When ordered BaMg$_{1.5}$Cd$_{0.5}$ in #194 is calculated with r2SCAN, the E_above_hull is 0.0 meV per atom, the atomisation energy per atom is 1.89 eV/atom, the electronic DOS g(E$_{F}$) is 0.80 per eV per atom, the bare Sommerfeld coefficient is 5.64 mJ/(mol K²) and the crystallographic density D$_{x}$ is 3.95 g cm⁻³.
We ran r2SCAN on Y$_{12}$Fe$_{2}$In$_{3}$ in #139 and found that its E_above_hull is 24 meV per atom, its atomisation energy per atom is 4.12 eV/atom, its electronic DOS g(E$_{F}$) is 0.50 per eV per atom, its bare Sommerfeld coefficient is 19.9 mJ/(mol K²) and its crystallographic density D$_{x}$ is 5.27 g cm⁻³.
We ran r2SCAN on Hf5Fe4Ag in P4/mmm and found that its E_above_hull is 83 meV per atom, its atomisation energy per atom is 5.44 eV/atom, its electronic DOS g(E$_{F}$) is 0.44 per eV per atom, its bare Sommerfeld coefficient is 10.5 mJ/(mol K²), its crystallographic density D$_{x}$ is 12.41 g cm⁻³ and its E$_{form}$ (SOC) is -0.113 eV/atom.
We ran r2SCAN on Ti$_{12}$PdZn$_{3}$ in #123 and found that its E_above_hull is 58 meV per atom, its atomisation energy per atom is 4.18 eV/atom, its electronic DOS g(E$_{F}$) is 0.92 per eV per atom, its bare Sommerfeld coefficient is 34.7 mJ/(mol K²) and its crystallographic density D$_{x}$ is 5.61 g cm⁻³.
We ran r2SCAN on Sc$_{5}$Ag$_{4}$Ga in #123 and found that its E_above_hull is 14 meV per atom, its atomisation energy per atom is 3.80 eV/atom, its electronic DOS g(E$_{F}$) is 0.68 per eV per atom, its bare Sommerfeld coefficient is 15.9 mJ/(mol K²) and its crystallographic density D$_{x}$ is 6.13 g cm⁻³.
When Cu2TiSn in P63/mmc is calculated with r2SCAN, the E_above_hull is 69 meV per atom, the atomisation energy per atom is 4.05 eV/atom, the electronic DOS g(E$_{F}$) is 0.32 per eV per atom, the bare Sommerfeld coefficient is 3.00 mJ/(mol K²), the crystallographic density D$_{x}$ is 7.82 g cm⁻³ and the E$_{form}$ (SOC) is -0.115 eV/atom.
When LaPd8Cu4 in I4/mmm is calculated with r2SCAN, the E_above_hull is 0.0 meV per atom, the atomisation energy per atom is 4.37 eV/atom, the electronic DOS g(E$_{F}$) is 0.37 per eV per atom, the bare Sommerfeld coefficient is 11.3 mJ/(mol K²) and the crystallographic density D$_{x}$ is 10.44 g cm⁻³.
We ran r2SCAN on LaAgSn in P63mc and found that its E_above_hull is 0.0 meV per atom, its atomisation energy per atom is 4.08 eV/atom, its electronic DOS g(E$_{F}$) is 0.08 per eV per atom, its bare Sommerfeld coefficient is 0.57 mJ/(mol K²), its crystallographic density D$_{x}$ is 7.55 g cm⁻³ and its E$_{form}$ (SOC) is -0.725 eV/atom.